pyrophanite (MnO3Ti) (R-3) / GGA-PBEsol / unit cell volume (hexagonal axes, Z = 6): 317.0 Å³ / volume per atom: 10.57 Å³
O2Sn (P3221) / GGA-PBEsol / cell volume: 149.7 Å³ / number of formula units Z: 3
Ag6MgPd2 (C2/m) / PET-MAD-S 1.6 (machine-learned potential) / unit cell volume (Z = 2): 302.1 Å³ / volume per atom: 16.78 Å³
S3Se3SnTi2 (P3m1) / r2SCAN+rVV10 / unit-cell volume: 198.3 Å³ / number of atoms in the cell: 9
Pt5Rh2 (C2/m) / r²SCAN / unit cell volume: 208.4 Å³ / number of atoms in the cell: 14 / volume per atom: 14.89 Å³
Cd3SSe3Sn (R3m) / MS0 / conventional cell volume (hexagonal axes, 24 atoms): 560.8 Å³ / volume per atom: 23.37 Å³
InPrPt4 (F-43m) / MACE-MPA-0 (machine-learned potential) / volume of the unit cell (24 atoms): 461.2 Å³
Cd2ClSb (R3m) / r²SCAN / volume of the conventional unit cell (hexagonal axes): 399.3 Å³ / number of formula units Z: 3
F4Fr2Zn (I4/mmm) / HSEsol+SOC / cell volume: 270.6 Å³ / number of formula units Z: 2
AuIn2Cu2Sb (R-3m) / optPBE-vdW / volume of the conventional unit cell (hexagonal axes): 383.0 Å³ / number of atoms in the cell: 18
CuAuSn6 (R-3) / HSE / unit cell volume (hexagonal axes): 586.1 Å³ / number of atoms in the cell: 24 / volume per atom: 24.42 Å³
OSZn2 (P3) / r2SCAN+rVV10 / conventional cell volume: 1170 Å³ / number of atoms in the cell: 76
CuSb2Y (P4/nmm) / r²SCAN / volume of the unit cell (8 atoms): 183.0 Å³
FeB-type SiTi / PET-OMat-S (machine-learned potential) / unit-cell volume: 119.6 Å³ / number of atoms in the cell: 8
GaNV2Zr (Cmcm) / PET-OMat-S (machine-learned potential) / cell volume: 273.9 Å³ / number of formula units Z: 4
Sr2LuTaO6 (R-3) / r²SCAN / unit-cell volume (hexagonal axes): 416.1 Å³ / number of atoms in the cell: 30
NaPZn (Pnma) / HSE / unit-cell volume: 213.5 Å³ / number of formula units Z: 4
Cd2HgTe3 (Pmn21) / Stillinger-Weber (force field) / unit cell volume: 406.6 Å³ / number of atoms in the cell: 12
CaIr2TaTi (I-4m2) / r²SCAN / unit cell volume (10 atoms): 200.0 Å³
AuCa2Mg (P4/mmm) / HSE / unit cell volume: 107.8 Å³ / number of formula units Z: 1
PtSe6Sn2 (P-3m1) / LDA / unit-cell volume: 207.6 Å³ / number of formula units Z: 1 / volume per atom: 23.07 Å³
Bi2S3Sb2Te3 (Pm) / r2SCAN+rVV10 / unit-cell volume: 297.8 Å³ / number of formula units Z: 1 / volume per atom: 29.78 Å³
Cl5DyNa2 (P21/c) / r2SCAN+rVV10 / unit cell volume: 854.7 Å³ / number of formula units Z: 4 / volume per atom: 26.71 Å³
C8H16N4S2 (C2/c) / r2SCAN+rVV10 / cell volume (120 atoms): 1084 Å³